Computed values

formula & symmetry & theory & unit cell volume (20 atoms) [Å³] \\
\hline
orthorhombic ordered In0.2Al0.8Sb & Imm2 & r²SCAN & 611.5 \\